Calculated properties

Task: estimate the r²SCAN+SOC result for calcium magnesium manganese sulfide (CaMg$_2$MnS$_4$) [No. 139].
Answer: magnetocrystalline anisotropy K 0.039 MJ/m³ and magnetocrystalline anisotropy (MCA) 0.037 meV per magnetic atom

Q: What does r2SCAN meta-GGA give for the Sc-Rh-Sn compound Sc$_3$Rh$_4$Sn [No. 166]?
A: The scandium 3d density of states at the Fermi energy per eV per scandium atom is 0.36, the rhodium 4d density of states at the Fermi energy per eV per rhodium atom is 0.86, the tin 5s density of states at the Fermi energy per eV per tin atom is 0.023 and the tin 5p density of states at the Fermi energy per eV per tin atom is 0.74.

Q: What does r2SCAN meta-GGA give for manganese platinum germanide (MnPt$_9$Ge$_2$) [No. 123]?
A: The magnitude of the Ge quadrupole coupling constant is 0.430 MHz and the maximum germanium nuclear quadrupole resonance (NQR) frequency is 0.071 MHz.

Task: estimate the HSE06 hybrid DFT result for the Ta$_\text{W}$–V$_\text{W}$ center in 2H-WSe$_2$ [No. 194].
Answer: (0/−) CTL above the VBM 0.33 eV, (0/−) CTL below the CBM 1.11 eV, (−/2−) CTL above the VBM 0.87 eV and (−/2−) CTL below the CBM 0.58 eV

Q: What does DFT (PBEsol) give for SrMg2O3 [Immm]?
A: The K$_0$ is 120 GPa.

Task: estimate the DFT (PBEsol) result for vanadium tantalum germanide (V$_2$TaGe$_6$) [No. 21].
Answer: D(E) averaged from about 0.2 eV below to about 0.2 eV above E$_F$ 0.515 states/eV per atom

Task: estimate the r2SCAN meta-GGA result for Y2W4Ni3C3 [C2/c].
Answer: computed band gap E$_g$ 0.00 eV

Task: estimate the TASK result for Cl$_\text{P}$ in magnesium platinum phosphide (MgPt$_5$P) [No. 123] (substituted fraction x = 1/4).
Answer: D(E) averaged from about 0.4 eV below to about 0.4 eV above E$_F$ 0.388 states/eV per atom

Q: What does r2SCAN meta-GGA give for NbCrGe [P-62m]?
A: The niobium 4d density of states at the Fermi energy per eV per niobium atom is 0.86, the chromium 3d density of states at the Fermi energy per eV per chromium atom is 1.18, the germanium 4s density of states at the Fermi energy per eV per germanium atom is 0.023 and the germanium 4p density of states at the Fermi energy per eV per germanium atom is 0.14.

Q: What does HSE06+D3 give for a 2D slab of AsSeCl [No. 12] (2-layer-thick film)?
A: The computed minimum direct energy gap is 1.854 eV and the hole effective mass (harmonic mean over directions) is 0.702 mₑ.

Q: What does r2SCAN meta-GGA give for the Sr-Zn-Ga compound Sr$_2$Zn$_5$Ga [No. 63]?
A: The first-neighbor distance r(Zn–Zn) is 2.56 Å, the minimum zinc–gallium bond distance d$_{min}$ is 2.60 Å and the minimum strontium–zinc bond distance d$_{min}$ is 3.19 Å.

Q: What does r²SCAN+SOC give for Cs$_2$(AsF$_6$)Cl [No. 166]?
A: The valence-band spin-splitting energy is 0.00 meV, the valence-band spin-splitting constant is 0.00 eV Å, the conduction-electron spin splitting is 0.00 meV and the conduction-band spin-splitting coefficient α is 0.00 eV Å.